ordered PdSn₀.₀₆₂₅Si₀.₉₃₇₅ [Cm], single tin impurity atom by DFT (r2SCAN) => solution energy E_sol of the solute 0.52 eV, dopant ΔH_sol at saturation 0.52 eV, solute misfit volume ΔV 8.7 Å³, solute-vacancy binding energy 0.24 eV
PtCu24Al7 [Imm2], dilute Pt solute by DFT (r2SCAN) (remark: with the Pt on Cu) => solution energy E_sol of the solute -1.23 eV, dopant ΔH_sol at saturation 0.48 eV, solute misfit volume ΔV 4.5 Å³, solute-vacancy binding energy 0.16 eV